Simulation summary

Crystal & Space group & Method & Result & experimental value \\
\hline
C16 CuAl$_2$ & - & r2SCAN & average linear CTE at 100 K 7.9 10⁻⁶/K; average linear CTE at 200 K 13.1 10⁻⁶/K; average linear CTE at 300 K 14.7 10⁻⁶/K; average linear CTE at 400 K 15.3 10⁻⁶/K; average linear CTE at 500 K 15.6 10⁻⁶/K; average linear CTE at 700 K 15.9 10⁻⁶/K & linear thermal expansion coefficient 16.1 10⁻⁶/K \\
Ir & - & r2SCAN & average linear CTE at 1000 K 6.9 10⁻⁶/K; average linear CTE at 1300 K 7.0 10⁻⁶/K & - \\
Ta$_6$Zn$_7$ intermetallic & R$\bar{3}$m & r2SCAN & average linear CTE at 100 K 6.0 10⁻⁶/K; average linear CTE at 200 K 8.2 10⁻⁶/K; average linear CTE at 300 K 8.8 10⁻⁶/K; average linear CTE at 400 K 9.0 10⁻⁶/K; average linear CTE at 500 K 9.1 10⁻⁶/K; average linear CTE at 700 K 9.2 10⁻⁶/K & - \\
C4 O1 Zr8 & P$\bar{4}$m2 & r2SCAN & average linear CTE at 100 K 2.9 10⁻⁶/K; average linear CTE at 200 K 5.2 10⁻⁶/K; average linear CTE at 300 K 6.3 10⁻⁶/K; average linear CTE at 400 K 6.8 10⁻⁶/K; average linear CTE at 500 K 7.1 10⁻⁶/K; average linear CTE at 700 K 7.4 10⁻⁶/K & - \\
Ba3 C3 N3 Rh1 & P6$_3$/m & r2SCAN & average linear CTE at 100 K 7.2 10⁻⁶/K; average linear CTE at 200 K 9.9 10⁻⁶/K; average linear CTE at 300 K 10.9 10⁻⁶/K; average linear CTE at 400 K 11.3 10⁻⁶/K; average linear CTE at 500 K 11.6 10⁻⁶/K; average linear CTE at 700 K 11.9 10⁻⁶/K & - \\
Ca1 Cr1 O7 P2 & P$\bar{1}$ & r²SCAN+U & average linear CTE at 1000 K 11.5 10⁻⁶/K & - \\
BaCr$_2$As$_2$ (barium chromium arsenide) & I4/mmm & r2SCAN & average linear CTE at 1000 K 16.9 10⁻⁶/K & - \\
luzonite-type In$_{0.75}$Ga$_{0.25}$As & P$\bar{4}$3m & r²SCAN+rVV10 & average linear CTE at 1000 K 6.2 10⁻⁶/K; average linear CTE at 1300 K 6.2 10⁻⁶/K & - \\
Al2 As1 Cu1 Se2 & I$\bar{4}$m2 & r2SCAN & average linear CTE at 1000 K 8.2 10⁻⁶/K; average linear CTE at 1300 K 8.2 10⁻⁶/K & - \\
ε-FeSi & P213 & r2SCAN & average linear CTE at 1000 K 9.4 10⁻⁶/K; average linear CTE at 1300 K 9.3 10⁻⁶/K & - \\
N8 Si1 Ti7 & Fm$\bar{3}$m & r2SCAN & average linear CTE at 1000 K 11.1 10⁻⁶/K; average linear CTE at 1300 K 11.4 10⁻⁶/K & - \\
Ge1 O6 Ta2 & Cc & r2SCAN & average linear CTE at 1000 K 4.9 10⁻⁶/K; average linear CTE at 1300 K 5.0 10⁻⁶/K & - \\